When Bi₄Ba₁₀O₃ (I4/mmm) is calculated with r2SCAN+rVV10, the shear elastic modulus is 20.7 GPa, the modulus of elasticity is 52.9 GPa, the lateral contraction ratio ν is 0.28, the crystallographic density Dx is 6.52 g/cc, the bulk modulus is 39.2 GPa and the universal anisotropy index A^U is 0.08.
When a disordered solid solution of NiFe₀.₅Pt₀.₅ (P4/mmm) is calculated with r2SCAN meta-GGA, the mean Ni–Pt NN distance is 2.60 Å, the mean Ni–Fe NN distance is 2.55 Å, the ⟨dNN(Pt–Pt)⟩ is 2.69 Å, the mean Pt–Fe NN distance is 2.58 Å and the ⟨dNN(Fe–Fe)⟩ is 2.61 Å.
We ran r2SCAN meta-GGA on Zn₃Ni₂Ca₃ (Pnma) and found that its N(EF) is 0.47 per eV per atom.
When IrY₂Ge₂ (C2/m) is calculated with r2SCAN meta-GGA, the number of electrons in occupied 4d states per Y atom is 2.0, the DOS-weighted average of E − EF over occupied Y 4d states is -2.53 eV, the number of electrons in occupied 5d states per Ir atom is 8.1, the DOS-weighted average of E − EF over occupied Ir 5d states is -2.83 eV, the number of electrons in occupied 4s states per Ge atom is 1.4 and the DOS-weighted average of E − EF over occupied Ge 4s states is -9.05 eV.
We ran r2SCAN+rVV10 on an inverse perovskite Ti₃InN(110)/pyrochlore Bi₂Ru₂O₇(110) junction and found that its work of interfacial separation is 5.48 J m-2 and its shortest interatomic distance across the interface is 1.84 Å.
We ran r2SCAN+rVV10 on the Ir₂Fe(001) surface (C2/m) (t_film = 12.1 Å) (remark: not the ground state) and found that its net magnetization is 1.1 μB per atom.
We ran rSCAN on KTlS (Pnma) (remark: doubtful: it includes the strain energy of another functional's geometry) and found that its ΔHf is -0.9 eV per atom.
We ran r2SCAN meta-GGA on Ir₆FeTi₅ (Immm) and found that its magnetic moment at the Fe site is 2.96 Bohr magnetons.
We ran r2SCAN meta-GGA on MoSi2-type AlCr₂ (-1.6% (110) biaxial strain) and found that its out-of-plane strain normal to (110) is 1.029 %.
When Ba2Sr2In3 (R-3m) is calculated with r2SCAN meta-GGA, the ΔHf is -0.5 eV per atom.
When the Ge(As) defect in InAs (at the defect's most favorable μ limit) is calculated with r2SCAN+rVV10 with HSE06 band edges, the E_form at the VBM (q = 0) is 0.91 eV and the E_form at the VBM (q = -1) is 1.02 eV.
When ordered ZnSe₀.₇₅S₀.₂₅ (R3m) is calculated with r2SCAN meta-GGA (remark: signs depend on the cell's orientation), the bare electronic contribution to r33 is -2.38 pm/V, the bare electronic contribution to r22 is -1.61 pm/V, the bare electronic contribution to r51 is 1.10 pm/V and the bare electronic contribution to r13 is 1.10 pm/V.
We ran r2SCAN+rVV10 on a random alloy of CuGaTe1.25Se0.75 (I-42d) and found that its mean Cu–Te NN distance is 2.55 Å, its mean Cu–Se NN distance is 2.42 Å, its mean Ga–Te NN distance is 2.62 Å and its mean Ga–Se NN distance is 2.46 Å.
When Th₂YH₆ (Immm) is calculated with GGA-PBEsol, the net magnetization is 0.0 μB per atom.
When As₃S₃O₂ (I4/mmm) is calculated with rev-vdW-DF2, the average volume per atom is 16 Å³/atom.
When AgNd₄LiO₈ (Cmmm) is calculated with r2SCAN shifted to the HSE06 gap (remark: 4f levels left out), the theoretical optical absorption onset relative to Eg is 0.63 eV, the direct optical absorption onset E_onset at 10 μm⁻¹ is 3.42 eV, the α_direct at λ = 589 nm is 0.00 per μm and the photovoltaic efficiency limit of a 0.5 μm film from direct optical transitions is 5.8 %.